Computed values

Task: estimate the GAM result for Hf3 O8 Si1 (I-42m, tetragonal).
Answer: unit-cell volume (Z = 2) 259.0 Å³

Task: estimate the r2SCAN+rVV10 result for α-BaZn2P2.
Answer: unit-cell volume (Z = 4) 417.6 Å³